Calculated properties

| compound | space group | functional | reflectance at a wavelength of 450 nm [%] | reflectance at a wavelength of 550 nm [%] | reflectance at a wavelength of 633 nm [%] | reflectance at a wavelength of 650 nm [%] |
|---|---|---|---|---|---|---|
| orthorhombic Al2Cu3Ca | Cmmm, No. 65 | DFT (r2SCAN) | 49 | 54 | 60 | 62 |
| YAu6In2 | C2/m | DFT (r2SCAN) | 61 | 67 | 71 | 72 |
| tetragonal Pt3SrP | P4mm, No. 99 | DFT (r2SCAN) | 53 | 56 | 56 | 57 |
| orthorhombic PbRu2Ce2 | Cmmm, No. 65 | DFT (r2SCAN) | 56 | 58 | 60 | 60 |
| hexagonal Mo13ScP9 | P-6m2, No. 187 | DFT (r2SCAN) | 54 | 55 | 55 | 56 |
| tetragonal GaZrMg | I4/mmm, No. 139 | DFT (r2SCAN) | 49 | 49 | 48 | 49 |
| Pd3GaBi2 | Cmc21 | DFT (r2SCAN) | 56 | 59 | 64 | 64 |
| tetragonal Sn3RhCa | I4mm, No. 107 | DFT (r2SCAN) | 54 | 55 | 53 | 54 |